- MgSnP2O8 (C2/m): PBEsol volume of the conventional unit cell 274.8 Å³, number of atoms in the cell 24
- CeZnIn intermetallic (No. 194): SevenNet-l3i5 (machine-learned potential) volume of the conventional unit cell 141.7 Å³, number of atoms in the cell 6
- TiN (P-6m2): r2SCAN volume of the conventional unit cell 19.55 Å³, number of atoms in the cell 2
- HfPtS4 (C2/m): PET-MAD-S 1.6+D3(BJ) (machine-learned potential) volume of the conventional unit cell (Z = 2) 247.4 Å³
- Cu2Al3 intermetallic (No. 164): r2SCAN volume of the conventional unit cell 72.70 Å³, number of formula units Z 1
- barium strontium titanium oxide BaSr2Ti3O9 (No. 65): PBE volume of the conventional unit cell 378.1 Å³, number of formula units Z 2
- Hf4S7Se3Sn (No. 156): PET-OMat-S+D3(BJ) (machine-learned potential) volume of the conventional unit cell (Z = 1) 339.4 Å³
- AuIn4AlTe8 (P-42m): optB88-vdW volume of the conventional unit cell 500.2 Å³, number of atoms in the cell 14
- Zr2SnPtTe8 (P3m1): rVV10 volume of the conventional unit cell 370.2 Å³, number of atoms in the cell 12
- L-FMg2N: r2SCAN+rVV10 volume of the conventional unit cell (Z = 4) 173.6 Å³, volume per atom 10.85 Å³
- aluminum gallium phosphide AlGaP2 (No. 156): MACE-MPA-0 (machine-learned potential) volume of the conventional unit cell 167.3 Å³, number of formula units Z 2
- Hf4MnPd intermetallic (No. 123): r2SCAN volume of the conventional unit cell 117.5 Å³, number of formula units Z 1, volume per atom 19.58 Å³
- zirconium molybdenum nitride ZrMoN2 (No. 194): r2SCAN+rVV10 volume of the conventional unit cell (8 atoms) 86.64 Å³
- indium bismuth telluride InBiTe2 (No. 160): MACE-MPA-0 (machine-learned potential) volume of the conventional unit cell (hexagonal axes, 12 atoms) 429.0 Å³, volume per atom 35.75 Å³
- high quartz (silicon(IV) oxide): r2SCAN volume of the conventional unit cell (Z = 3) 122.8 Å³, volume per atom 13.65 Å³
- ZrO(OH)2·6H2O (No. 10): r2SCAN+rVV10 volume of the conventional unit cell 207.6 Å³, number of formula units Z 1, volume per atom 8.650 Å³